FeTiSiO5 (Cc) | PBEsol | unit cell volume (Z = 4): 362.2 Å³ | volume per atom: 11.32 Å³
RbFeO6I (P312) | r2SCAN | unit cell volume (Z = 1): 139.3 Å³